Calculated properties

Within GGA-PBEsol, a neutral vacant Ga site (site 3 of 8) in Ga$_8$As$_3$Sb$_5$ in Pm (32 atoms per supercell) is found to have a D(E) averaged from about 0.4 eV below to about 0.4 eV above E$_F$ of 0.285 states/eV per atom. A vacant S site in bismuth oxysulfide in I4/mmm was studied in DD-RSH-CAM (remark: further charges may be stable; By its imaginary polar vibration the perfect crystal would distort at 0 K, and these numbers are for the undistorted form), where its (2+/+) double donor level above the valence band equals 1.52 eV, its (2+/+) double donor level below the conduction band equals 0.00 eV, its (+/0) donor level above the valence band equals 1.52 eV and its (+/0) donor level below the conduction band equals 0.00 eV.